DFT results

r2SCAN gives GaRhCoMn (space group F-43m) a maximum spin moment within an atomic sphere of 3.59 μB. r2SCAN+U predicts that VMnF5 (space group Immm) has a maximum spin moment within an atomic sphere of 4.14 μB.